Computed values

Rb2PbU3S8 (No. 160) was studied in r2SCAN+rVV10, where its effective density of valence states at 300 K equals 5.1e+20 per cm³, its distance to the next valence band of its spin equals 0.00 eV and its distance to the valence top of the other spin equals 1.56 eV.
MgSc2MoO6 (No. 1) was studied in r2SCAN+U shifted to the HSE06 gap, where its theoretical onset above band gap equals 0.11 eV, its onset of direct absorption at 10 per μm equals 4.35 eV, its direct absorption at 589 nm equals 1.2 per μm and its efficiency of an ideal solar cell 0.5 μm thick by direct absorption equals 10.2 %.